Simulation summary

tetragonal ZrOS (P4/nmm), electrons; HSE06+SOC; highest power factor normalised by the relaxation time at 300 K 2.9 ×10¹⁰ W/(m K² s); highest power factor normalised by the relaxation time at 600 K 8.2 ×10¹⁰ W/(m K² s); highest power factor normalised by the relaxation time at 900 K 15 ×10¹⁰ W/(m K² s)
AlGaZnTeSe₃ (P1), CB electrons; r²SCAN+SOC; (S²σ/τ)_max at T = 300 K subject to abs(S) ≥ 100 μV/K 6.6 ×10¹⁰ W/(m K² s); (S²σ/τ)_max at T = 600 K subject to abs(S) ≥ 100 μV/K 23 ×10¹⁰ W/(m K² s)
BiLa₂N (P4/nmm), CB electrons; r²SCAN+SOC (remark: The undoped crystal's own electrons and holes change the coefficient by 10 μV/K or more up to 10²⁰ per cm³ at 300 K, up to 10²⁰ at 600 K and up to 10²⁰ at 900 K, and the second set's often at heavier doping and lower temperature too. Those values, of which some even have their sign reversed, hang on the overlap, and on giving electrons and holes the same relaxation time. r2SCAN can close a real gap); highest power factor normalised by the relaxation time at 300 K 3.1 ×10¹⁰ W/(m K² s); highest power factor normalised by the relaxation time at 600 K 9.2 ×10¹⁰ W/(m K² s); highest power factor normalised by the relaxation time at 900 K 18 ×10¹⁰ W/(m K² s)
ordered Ge₀.₄₃₇₅Si₀.₅₆₂₅ (Pm), holes in the valence band; r²SCAN+SOC (remark: The undoped crystal's own electrons and holes change the coefficient by 10 μV/K or more up to 10¹⁸ per cm³ at 600 K and up to 10¹⁹ at 900 K, and the second set's often at heavier doping and lower temperature too. Those values hang on the gap, and on giving electrons and holes the same relaxation time. r2SCAN usually makes a gap too narrow. HSE06 gives these bands a gap of 0.95 eV); highest power factor normalised by the relaxation time at 300 K 8.6 ×10¹⁰ W/(m K² s); highest power factor normalised by the relaxation time at 600 K 28 ×10¹⁰ W/(m K² s); highest power factor normalised by the relaxation time at 900 K 50 ×10¹⁰ W/(m K² s)
CaBi2Te4 (R-3m), holes; r²SCAN+SOC (remark: The undoped crystal's own electrons and holes change the coefficient by 10 μV/K or more up to 10¹⁸ per cm³ at 300 K, up to 10¹⁹ at 600 K and up to 10²⁰ at 900 K, and the second set's often at heavier doping and lower temperature too. Those values, of which some even have their sign reversed, hang on the gap, and on giving electrons and holes the same relaxation time. r2SCAN usually makes a gap too narrow. HSE06 gives these bands a gap of 0.16 eV); highest power factor normalised by the relaxation time at 300 K 3.4 ×10¹⁰ W/(m K² s); highest power factor normalised by the relaxation time at 600 K 6.7 ×10¹⁰ W/(m K² s)
Bi₂Ge₃O₉ (P6₃/m), CB electrons; HSE06+SOC; highest power factor normalised by the relaxation time at 300 K 11 ×10¹⁰ W/(m K² s); highest power factor normalised by the relaxation time at 600 K 22 ×10¹⁰ W/(m K² s); highest power factor normalised by the relaxation time at 900 K 28 ×10¹⁰ W/(m K² s)
PbCl2-type ThS2 (Pnma), holes; r²SCAN+SOC; highest power factor normalised by the relaxation time at 300 K 13 ×10¹⁰ W/(m K² s); highest power factor normalised by the relaxation time at 600 K 36 ×10¹⁰ W/(m K² s); highest power factor normalised by the relaxation time at 900 K 58 ×10¹⁰ W/(m K² s)
monoclinic cobalt diantimonide, holes in the valence band; r²SCAN+SOC (remark: The undoped crystal's own electrons and holes change the coefficient by 10 μV/K or more up to 10²⁰ per cm³ at 300 K, up to 10²⁰ at 600 K and up to 10²¹ at 900 K, and the second set's often at heavier doping and lower temperature too. Those values, of which some even have their sign reversed, hang on the overlap, and on giving electrons and holes the same relaxation time. HSE06 gives these bands no gap); highest power factor normalised by the relaxation time at 300 K 7.0 ×10¹⁰ W/(m K² s); highest power factor normalised by the relaxation time at 600 K 14 ×10¹⁰ W/(m K² s); highest power factor normalised by the relaxation time at 900 K 17 ×10¹⁰ W/(m K² s)
PrPt3B (P4mm), holes; r²SCAN+SOC (remark: The undoped crystal's own electrons and holes change the coefficient by 10 μV/K or more up to 10²¹ per cm³ at 300 K, up to 10²¹ at 600 K and up to 10²¹ at 900 K, and the second set's often at heavier doping and lower temperature too. Those values, of which some even have their sign reversed, hang on the overlap, and on giving electrons and holes the same relaxation time. r2SCAN can close a real gap. In the DFT code and without spin-orbit coupling, HSE06 gives these bands no gap); highest power factor normalised by the relaxation time at 600 K 0.0066 ×10¹⁰ W/(m K² s); highest power factor normalised by the relaxation time at 900 K 0.12 ×10¹⁰ W/(m K² s)
Cu₂SiS₃ (Imm2), CB electrons; r²SCAN+SOC (remark: The undoped crystal's own electrons and holes change the coefficient by 10 μV/K or more up to 10¹⁹ per cm³ at 600 K and up to 10²⁰ at 900 K, and the second set's often at heavier doping and lower temperature too. Those values hang on the gap, and on giving electrons and holes the same relaxation time. r2SCAN usually makes a gap too narrow. HSE06 gives these bands a gap of 1.14 eV); highest power factor normalised by the relaxation time at 300 K 10 ×10¹⁰ W/(m K² s); highest power factor normalised by the relaxation time at 600 K 31 ×10¹⁰ W/(m K² s); highest power factor normalised by the relaxation time at 900 K 56 ×10¹⁰ W/(m K² s)
YbIn2Se4 (Cccm), electrons; r²SCAN+SOC (remark: The undoped crystal's own electrons and holes change the coefficient by 10 μV/K or more up to 10²⁰ per cm³ at 300 K, up to 10²¹ at 600 K and up to 10²¹ at 900 K, and the second set's often at heavier doping and lower temperature too. Those values hang on the overlap, and on giving electrons and holes the same relaxation time. r2SCAN can close a real gap. HSE06 gives these bands a gap of 0.88 eV); highest power factor normalised by the relaxation time at 300 K 17 ×10¹⁰ W/(m K² s); highest power factor normalised by the relaxation time at 600 K 20 ×10¹⁰ W/(m K² s); highest power factor normalised by the relaxation time at 900 K 24 ×10¹⁰ W/(m K² s)
IrSF (P3m1), CB electrons; r²SCAN+SOC (remark: The undoped crystal's own electrons and holes change the coefficient by 10 μV/K or more up to 10¹⁸ per cm³ at 900 K, and the second set's often at heavier doping and lower temperature too. Those values hang on the gap, and on giving electrons and holes the same relaxation time. r2SCAN usually makes a gap too narrow. HSE06 gives these bands a gap of 1.90 eV); highest power factor normalised by the relaxation time at 300 K 29 ×10¹⁰ W/(m K² s); highest power factor normalised by the relaxation time at 600 K 55 ×10¹⁰ W/(m K² s); highest power factor normalised by the relaxation time at 900 K 69 ×10¹⁰ W/(m K² s)
CuSn2As3 (Cc), electrons; r²SCAN+SOC (remark: The undoped crystal's own electrons and holes change the coefficient by 10 μV/K or more up to 10¹⁹ per cm³ at 300 K, up to 10²⁰ at 600 K and up to 10²⁰ at 900 K, and the second set's often at heavier doping and lower temperature too. Those values hang on the overlap, and on giving electrons and holes the same relaxation time. r2SCAN can close a real gap); highest power factor normalised by the relaxation time at 300 K 14 ×10¹⁰ W/(m K² s); highest power factor normalised by the relaxation time at 600 K 33 ×10¹⁰ W/(m K² s); highest power factor normalised by the relaxation time at 900 K 56 ×10¹⁰ W/(m K² s)
SnZnCa (P6₃/mmc), CB electrons; HSE06+SOC; highest power factor normalised by the relaxation time at 300 K 19 ×10¹⁰ W/(m K² s); highest power factor normalised by the relaxation time at 600 K 61 ×10¹⁰ W/(m K² s); highest power factor normalised by the relaxation time at 900 K 100 ×10¹⁰ W/(m K² s)
cryolite-type trisodium hexahydroaluminate, holes in the valence band; r²SCAN+SOC; highest power factor normalised by the relaxation time at 300 K 7.2 ×10¹⁰ W/(m K² s); highest power factor normalised by the relaxation time at 600 K 17 ×10¹⁰ W/(m K² s); highest power factor normalised by the relaxation time at 900 K 23 ×10¹⁰ W/(m K² s)
InCdPS (R3m), holes in the valence band; r²SCAN+SOC; highest power factor normalised by the relaxation time at 300 K 9.0 ×10¹⁰ W/(m K² s); highest power factor normalised by the relaxation time at 600 K 26 ×10¹⁰ W/(m K² s); highest power factor normalised by the relaxation time at 900 K 51 ×10¹⁰ W/(m K² s)
Cs2Te3 (Cmc21), holes; HSE06+SOC; highest power factor normalised by the relaxation time at 300 K 15 ×10¹⁰ W/(m K² s); highest power factor normalised by the relaxation time at 600 K 18 ×10¹⁰ W/(m K² s); highest power factor normalised by the relaxation time at 900 K 18 ×10¹⁰ W/(m K² s)
calcium metaborate dihydrate (C2/c), holes in the valence band; r²SCAN+SOC; highest power factor normalised by the relaxation time at 300 K 14 ×10¹⁰ W/(m K² s); highest power factor normalised by the relaxation time at 600 K 22 ×10¹⁰ W/(m K² s); highest power factor normalised by the relaxation time at 900 K 23 ×10¹⁰ W/(m K² s)
ScBi₃S₆ (P2₁/m), holes in the valence band; r²SCAN+SOC (remark: The undoped crystal's own electrons and holes change the coefficient by 10 μV/K or more up to 10¹⁹ per cm³ at 900 K, and the second set's often at heavier doping and lower temperature too. Those values hang on the gap, and on giving electrons and holes the same relaxation time. r2SCAN usually makes a gap too narrow. HSE06 gives these bands a gap of 1.07 eV); highest power factor normalised by the relaxation time at 300 K 4.1 ×10¹⁰ W/(m K² s); highest power factor normalised by the relaxation time at 600 K 8.2 ×10¹⁰ W/(m K² s); highest power factor normalised by the relaxation time at 900 K 13 ×10¹⁰ W/(m K² s)
ordered Sr₀.₅Ca₁.₅Sn (Pmc2₁), CB electrons; HSE06+SOC; (S²σ/τ)_max at T = 300 K subject to abs(S) ≥ 100 μV/K 9.1 ×10¹⁰ W/(m K² s)
KZn₂BO₃Cl₂ (R32), CB electrons; r²SCAN+SOC; highest power factor normalised by the relaxation time at 300 K 2.9 ×10¹⁰ W/(m K² s); highest power factor normalised by the relaxation time at 600 K 8.0 ×10¹⁰ W/(m K² s); highest power factor normalised by the relaxation time at 900 K 14 ×10¹⁰ W/(m K² s)
ZnCaO₂ (P3₁21), holes in the valence band; r²SCAN+SOC (remark: The holes are so heavy that they may hop rather than move in bands, which the calculation assumes); highest power factor normalised by the relaxation time at 300 K 18 ×10¹⁰ W/(m K² s); highest power factor normalised by the relaxation time at 600 K 22 ×10¹⁰ W/(m K² s); highest power factor normalised by the relaxation time at 900 K 22 ×10¹⁰ W/(m K² s)
ScAgSe₂ (P3̄m1), CB electrons; r²SCAN+SOC (remark: The undoped crystal's own electrons and holes change the coefficient by 10 μV/K or more up to 10¹⁸ per cm³ at 900 K, and the second set's often at heavier doping and lower temperature too. Those values hang on the gap, and on giving electrons and holes the same relaxation time. r2SCAN usually makes a gap too narrow. HSE06 gives these bands a gap of 1.38 eV); highest power factor normalised by the relaxation time at 300 K 13 ×10¹⁰ W/(m K² s); highest power factor normalised by the relaxation time at 600 K 43 ×10¹⁰ W/(m K² s); highest power factor normalised by the relaxation time at 900 K 76 ×10¹⁰ W/(m K² s)
WLu₆O₁₂ (R3̄), holes in the valence band; r²SCAN+SOC (remark: The holes are so heavy that they may hop rather than move in bands, which the calculation assumes); highest power factor normalised by the relaxation time at 300 K 12 ×10¹⁰ W/(m K² s); highest power factor normalised by the relaxation time at 600 K 13 ×10¹⁰ W/(m K² s); highest power factor normalised by the relaxation time at 900 K 12 ×10¹⁰ W/(m K² s)
Na₃H₅Se₄O₁₆ (P1̄), holes in the valence band; r²SCAN+SOC (remark: The holes are so heavy that they may hop rather than move in bands, which the calculation assumes); highest power factor normalised by the relaxation time at 300 K 4.3 ×10¹⁰ W/(m K² s)
YLaS₂F₂ (P4mm), holes in the valence band; HSE06+SOC; (S²σ/τ)_max at T = 300 K subject to abs(S) ≥ 100 μV/K 8.7 ×10¹⁰ W/(m K² s)
GaInZnTe₄ (I4̄), CB electrons; r²SCAN+SOC; highest power factor normalised by the relaxation time at 300 K 9.1 ×10¹⁰ W/(m K² s); highest power factor normalised by the relaxation time at 600 K 31 ×10¹⁰ W/(m K² s); highest power factor normalised by the relaxation time at 900 K 57 ×10¹⁰ W/(m K² s)
NaAsS2 (P21/c), holes; HSE06+SOC; highest power factor normalised by the relaxation time at 300 K 9.3 ×10¹⁰ W/(m K² s); highest power factor normalised by the relaxation time at 600 K 20 ×10¹⁰ W/(m K² s); highest power factor normalised by the relaxation time at 900 K 24 ×10¹⁰ W/(m K² s)
BeCu₂SiTe₄ (I4̄2m), holes in the valence band; HSE06+SOC; (S²σ/τ)_max at T = 300 K subject to abs(S) ≥ 100 μV/K 4.1 ×10¹⁰ W/(m K² s); (S²σ/τ)_max at T = 600 K subject to abs(S) ≥ 100 μV/K 17 ×10¹⁰ W/(m K² s); (S²σ/τ)_max at T = 900 K subject to abs(S) ≥ 100 μV/K 39 ×10¹⁰ W/(m K² s)
cesium aluminum chloride (Pnma), holes in the valence band; r²SCAN+SOC (remark: The holes are so heavy that they may hop rather than move in bands, which the calculation assumes); highest power factor normalised by the relaxation time at 300 K 7.4 ×10¹⁰ W/(m K² s); highest power factor normalised by the relaxation time at 600 K 8.5 ×10¹⁰ W/(m K² s); highest power factor normalised by the relaxation time at 900 K 8.9 ×10¹⁰ W/(m K² s)
ordered RuSb₀.₅As₁.₅ (Pm), CB electrons; r²SCAN+SOC (remark: The undoped crystal's own electrons and holes change the coefficient by 10 μV/K or more up to 10¹⁸ per cm³ at 300 K, up to 10¹⁹ at 600 K and up to 10²⁰ at 900 K, and the second set's often at heavier doping and lower temperature too. Those values, of which some even have their sign reversed, hang on the gap, and on giving electrons and holes the same relaxation time. r2SCAN usually makes a gap too narrow. HSE06 gives these bands a gap of 0.64 eV); highest power factor normalised by the relaxation time at 300 K 12 ×10¹⁰ W/(m K² s); highest power factor normalised by the relaxation time at 600 K 38 ×10¹⁰ W/(m K² s); highest power factor normalised by the relaxation time at 900 K 66 ×10¹⁰ W/(m K² s)
ScCuSrTe₂S (Cmcm), holes in the valence band; HSE06+SOC; highest power factor normalised by the relaxation time at 300 K 5.7 ×10¹⁰ W/(m K² s); highest power factor normalised by the relaxation time at 600 K 16 ×10¹⁰ W/(m K² s); highest power factor normalised by the relaxation time at 900 K 27 ×10¹⁰ W/(m K² s)